First-principles data

[r²SCAN+U] SrMn3(CO3)4 (space group R32) (remark: has imaginary modes; without LO-TO splitting): ω_max(Γ) = 1488 cm^-1
[r²SCAN with HSE06 band edges] BaAl2Sb2O7 (space group R32, rhombohedral), K on the Ba site (K_Ba), in the growth limit that most favours this defect (remark: further charges may be stable): formation energy at the VBM for charge state 0 = 2.37 eV, formation energy at the VBM for charge state -1 = 3.56 eV
[r²SCAN] NdAg2Ge2 (space group I4/mmm, tetragonal): ħω_p (intraband, unscreened) = 4.32 eV, unscreened plasma energy (minimum over polarisation directions) = 3.92 eV, lowest plasmon energy = 14.33 eV, Q_LSP (−ε′/ε″) at 633 nm = 0.03, solar absorptance of an opaque sample = 45 %, visible transmittance T_vis at a film thickness of 10 nm = 31 %
[r²SCAN with spin–orbit coupling] C14H24Cl12MnN8Nb6 (space group Fm-3m, cubic): manganese orbital moment m_orb for S ∥ a = -0.003 μ_B
[r²SCAN] Mg2Cu3Zn (space group R-3m, rhombohedral): ρ_calc = 5.84 g/cm3, energy relative to competing phases = -6 meV/atom, E_coh per atom = 2.94 eV/atom, total density of states (TDOS) at EF = 0.36 per eV per atom
[r²SCAN+rVV10] cubic Si(111) with a hexagonal MoP(10-10) overlayer (remark: this method failed a lab check: work of separation): interfacial work of separation = 2.44 J m-2
[r²SCAN] BaRhPuO6 (space group P-31c, trigonal): hole effective mass mh* in the (001) plane = 3.5 m_e, hole effective mass along the c axis = 3.3 m_e
[r²SCAN+rVV10] K8Bi2Se (space group Immm, orthorhombic): rms vibrational amplitude of Se in the a direction at 298 K = 0.257 Å, √⟨u_b²⟩ of Se at 298 K = 0.154 Å, root-mean-square displacement of selenium along the c axis at 298 K = 0.161 Å
[r²SCAN] Zn7V3O12(SO4)(OH)3 (space group P63mc, hexagonal): barrier height for polarisation switching, upper bound = 349 meV/atom, nonpolar reference energy per atom above the polar state = 349 meV/atom
[TM] Zr3Sc3Ru2Au4 (space group I4/mmm, tetragonal): mean density of states in a window of roughly ±0.4 eV centred on EF = 0.775 states/eV per atom
[LDA] Ti2VSi3 (space group Amm2, orthorhombic): mean density of states in a window of roughly ±0.2 eV centred on EF = 0.640 states/eV per atom
[r²SCAN] Pd5Zn2In (space group Pbam): Pd 4d electron count per atom (filled states) = 9.5, occupied Pd 4d band centre relative to EF = -2.69 eV, Zn 3d electron count per atom (filled states) = 10, occupied Zn 3d band centre relative to EF = -7.06 eV, In 5s electron count per atom (filled states) = 1.2, occupied In 5s band centre relative to EF = -6.33 eV
[r²SCAN] Sr2PdPt2 (space group C2/c, monoclinic): Vzz(Sr) = 5.72 ×10²¹ V/m², EFG asymmetry parameter η at the Sr site = 0.65, Sr quadrupolar coupling magnitude = 42.2 MHz, highest pure quadrupole resonance frequency of strontium = 6.79 MHz, Vzz(Pd) = -7.11 ×10²¹ V/m², EFG asymmetry parameter η at the Pd site = 0.26
[r²SCAN+rVV10] C6H8Li2O4 (space group P-1, triclinic): avg. Bader vol. (Li) = 3.1 Å3, avg. Bader vol. (H) = 7.1 Å3, avg. Bader vol. (C) = 7.1 Å3, avg. Bader vol. (O) = 16.4 Å3
[HSE06] α-quartz GeO2 (space group P3121), Si on Ge's site next to Si on Ge's site: binding energy (energy cost of separating the pair) for Si_Ge⁰ + Si_Ge⁰ -> (Si_Ge-Si_Ge)⁰ = 0.00 eV
[HISS] YAsS2 (space group Cm, monoclinic): theoretical minimum direct band gap = 2.013 eV
[r²SCAN] TaCu5Al4 (space group P4/mmm, tetragonal), constrained to the TaCo5Al4 lattice: average nearest-neighbour interatomic distance = 2.449 Å, first-shell ⟨d⟩ at the Cu site = 2.550 Å
[r²SCAN+rVV10] Ca3SnCl8 (space group R-3m, rhombohedral): avg. Bader vol. (Ca) = 13.3 Å3, avg. Bader vol. (Sn) = 22.2 Å3, avg. Bader vol. (Cl) = 33.3 Å3
[HSE06] BaCu2Si (space group C2/m): mean density of states in a window of roughly ±0.4 eV centred on EF = 0.306 states/eV per atom
[PBEsol] TaNiGe (space group P-62m, hexagonal) (remark: without LO-TO splitting): ω_max(Γ) = 287 cm^-1
[HSE06] PtGeO4 (space group I41md): theoretical band-gap energy = 2.78 eV
[HSE06] C12H30N8O6Pt (space group P-1): theoretical lowest direct bandgap = 3.73 eV, theoretical band gap in the presence of spin-orbit coupling = 3.54 eV, theoretical smallest same-k valence-to-conduction gap with SOC = 3.65 eV
[r²SCAN] La5PtGe2 (space group Pbam): avg. Bader vol. (La) = 25.8 Å3, avg. Bader vol. (Pt) = 36.1 Å3, avg. Bader vol. (Ge) = 36.3 Å3
[r²SCAN with HSE06's shift] amorphous Si73H18O9 at 2.255 g/cm³ (remark: a learned potential made the glass; this method failed a lab check: refractive index): n(633 nm) = 3.616